Computed values

Crystal & Symmetry & Theory & Remark & Result \\
\hline
orthorhombic La$_2$TiO$_5$ & - & r2SCAN+U & - & magnetic moment per formula unit 0.00 μB \\
ScAgCd & I4mm, no. 107 & r2SCAN+rVV10 & the magnetic order is undecided & magnetic moment per formula unit 0.00 μB \\
Re2AlB2 & Cmmm & r2SCAN & - & magnetic moment 0.00 μB per formula unit \\
HfCd & P4/nmm, no. 129 & optB86b-vdW & - & magnetic moment per formula unit 0.00 μB \\